Computed values

Ti2Zr2Hf3N7 in C2/m, #12 by PBEsol → volume of the conventional unit cell 307.9 Å³, number of atoms in the cell 28
SnMgNa2Se4 in I-42m, #121 by r²SCAN+rVV10 → volume of the conventional unit cell 391.5 Å³, number of atoms in the cell 16
CrLi2OF5 in Cm, #8 by PET-OMat-S (machine-learned potential) → volume of the conventional unit cell 213.2 Å³, number of atoms in the cell 18, volume per atom 11.84 Å³
BaO in P63/mmc, #194 by r2SCAN → volume of the conventional unit cell (Z = 4) 167.5 Å³, volume per atom 20.94 Å³
SnBaO3 in R-3, #148 by r2SCAN → volume of the conventional unit cell (hexagonal axes) 485.4 Å³, number of formula units Z 6
AlAg8 in C2/m, #12 by PET-OMat-S (machine-learned potential) → volume of the conventional unit cell 314.9 Å³, number of formula units Z 2
Ga2AuPSe2 in I-4m2, #119 by LDA → volume of the conventional unit cell (12 atoms) 269.8 Å³
LaIrGe3 in I4mm by PBE → volume of the conventional unit cell 203.5 Å³, number of formula units Z 2